Calculated properties

r2SCAN+rVV10 gives monoclinic Cs2Sn2Se5 (C2/c, monoclinic) an energy above hull of 0.0 meV/atom, a cohesive energy of 3.34 eV/atom, a density of 4.99 g/cm³ and a formation energy with spin-orbit coupling of -0.893 eV/atom. r2SCAN+rVV10 gives orthorhombic Rb2AgTaS4 (Fddd, orthorhombic) an energy above hull of 0.0 meV/atom, a cohesive energy of 4.39 eV/atom, a density of 4.21 g/cm³ and a formation energy with spin-orbit coupling of -1.208 eV/atom.